Computed values

When Ga4GeSiTe2 in I-4 is calculated with r2SCAN-L, the CBM effective mass is 0.06 m_e. We ran LDA on O6Ra2SbY in Fm-3m and found that its CBM effective mass is 0.36 m_e. When AgMgRbSe2 in Cmme is calculated with r2SCAN+rVV10, the CBM effective mass is 0.39 m_e. When HgPbS2 in Pmc21 is calculated with LDA, the CBM effective mass is 0.50 m_e. When C4H11NO6P2 in P-1 is calculated with r2SCAN+rVV10, the CBM effective mass is 0.92 m_e. When NaGaIn2Cl6 in R-3 is calculated with optB88-vdW, the CBM effective mass is 0.84 m_e. When CuHfS2SeTl in Cmcm is calculated with r²SCAN, the CBM effective mass is 0.72 m_e. We ran r2SCAN-L on Cd2Mg2STe3 in Pmm2 and found that its CBM effective mass is 0.18 m_e. When NiO6TiY2 in P21/c is calculated with r2SCAN+U, the CBM effective mass is 4.00 m_e. When HgZn4S3Se2 in Imm2 is calculated with PBEsol, the CBM effective mass is 0.10 m_e. When N3PTi in C2/c is calculated with r2SCAN, without spin-orbit coupling, over all directions, the CBM effective mass is 1.20 m_e. When C32H34N2O2S2 in P-1 (at 4.5 GPa) is calculated with r2SCAN+rVV10 (remark: doubtful), the CBM effective mass is 1.48 m_e. We ran rSCAN on scheelite-type yttrium orthovanadate in I41/a (under uniaxial strain of -4.5% in the [001] direction) (remark: doubtful) and found that its CBM effective mass is 3.34 m_e. When CA2 (CaAl4O7) in Pmn21 is calculated with r²SCAN, the CBM effective mass is 0.47 m_e. We ran PBEsol on GaNbO6Sr2 in I4/m (remark: doubtful) and found that its CBM effective mass is 1.44 m_e. When C2H5N4O3PZn in P21/c is calculated with r2SCAN+rVV10, the CBM effective mass is 9.70 m_e.